- ZrHfMg2 in P4mm: r2SCAN meta-GGA (remark: metallic, and in good metals electrons carry most of the heat) Pugh ratio (K/G) 1.84, longitudinal wave speed cL 4.24 km s⁻¹, shear wave velocity 2.38 km s⁻¹, vm 2.65 km s⁻¹, Debye temperature (ΘD) 279 K, minimal lattice thermal conductivity (k_min) 0.62 W/m-K
- Cd2ZnO3 in Imm2: r2SCAN meta-GGA Pugh ratio (K/G) 5.46, longitudinal wave speed cL 4.81 km s⁻¹, shear wave velocity 1.85 km s⁻¹, vm 2.10 km s⁻¹, Debye temperature (ΘD) 255 K, minimal lattice thermal conductivity (k_min) 0.79 W/m-K
- Rb2Te5 in C2/m: r2SCAN+rVV10 Pugh ratio (K/G) 1.97, longitudinal wave speed cL 2.48 km s⁻¹, shear wave velocity 1.37 km s⁻¹, vm 1.52 km s⁻¹, Debye temperature (ΘD) 134 K, minimal lattice thermal conductivity (k_min) 0.25 W/m-K
- Ti4C2AsS in P-6m2: r2SCAN meta-GGA (remark: metallic, and in good metals electrons carry most of the heat) Pugh ratio (K/G) 1.48, longitudinal wave speed cL 8.22 km s⁻¹, shear wave velocity 4.90 km s⁻¹, vm 5.43 km s⁻¹, Debye temperature (ΘD) 689 K, minimal lattice thermal conductivity (k_min) 1.8 W/m-K
- pyrochlore lutetium digermanate: r2SCAN meta-GGA Pugh ratio (K/G) 1.73, longitudinal wave speed cL 6.85 km s⁻¹, shear wave velocity 3.91 km s⁻¹, vm 4.35 km s⁻¹, Debye temperature (ΘD) 587 K, minimal lattice thermal conductivity (k_min) 1.7 W/m-K
- NaTiO5As in P2_1/c: r2SCAN meta-GGA Pugh ratio (K/G) 1.70, longitudinal wave speed cL 6.30 km s⁻¹, shear wave velocity 3.62 km s⁻¹, vm 4.02 km s⁻¹, Debye temperature (ΘD) 522 K, minimal lattice thermal conductivity (k_min) 1.4 W/m-K
- AlPt3 in I4/mcm: r2SCAN meta-GGA (remark: metallic, and in good metals electrons carry most of the heat) Pugh ratio (K/G) 3.19, longitudinal wave speed cL 4.45 km s⁻¹, shear wave velocity 2.09 km s⁻¹, vm 2.35 km s⁻¹, Debye temperature (ΘD) 286 K, minimal lattice thermal conductivity (k_min) 0.80 W/m-K
- La6Si2Te3Se in C2/m: r2SCAN+rVV10 (remark: metallic, and in good metals electrons carry most of the heat) Pugh ratio (K/G) 1.79, longitudinal wave speed cL 4.27 km s⁻¹, shear wave velocity 2.41 km s⁻¹, vm 2.68 km s⁻¹, Debye temperature (ΘD) 252 K, minimal lattice thermal conductivity (k_min) 0.50 W/m-K
- InPd3Sb8 in R-3: r2SCAN+rVV10 (remark: metallic, and in good metals electrons carry most of the heat) Pugh ratio (K/G) 2.71, longitudinal wave speed cL 3.98 km s⁻¹, shear wave velocity 1.98 km s⁻¹, vm 2.22 km s⁻¹, Debye temperature (ΘD) 228 K, minimal lattice thermal conductivity (k_min) 0.53 W/m-K
- MoNa3N3 in Cc: r2SCAN meta-GGA Pugh ratio (K/G) 1.95, longitudinal wave speed cL 5.46 km s⁻¹, shear wave velocity 3.01 km s⁻¹, vm 3.35 km s⁻¹, Debye temperature (ΘD) 404 K, minimal lattice thermal conductivity (k_min) 1.0 W/m-K
- Ta5W6Mo in Immm: r2SCAN meta-GGA (remark: metallic, and in good metals electrons carry most of the heat) Pugh ratio (K/G) 2.86, longitudinal wave speed cL 4.70 km s⁻¹, shear wave velocity 2.29 km s⁻¹, vm 2.58 km s⁻¹, Debye temperature (ΘD) 301 K, minimal lattice thermal conductivity (k_min) 0.79 W/m-K
- BaPdPtGa in R3m: r2SCAN meta-GGA (remark: metallic, and in good metals electrons carry most of the heat) Pugh ratio (K/G) 2.83, longitudinal wave speed cL 3.28 km s⁻¹, shear wave velocity 1.61 km s⁻¹, vm 1.81 km s⁻¹, Debye temperature (ΘD) 188 K, minimal lattice thermal conductivity (k_min) 0.44 W/m-K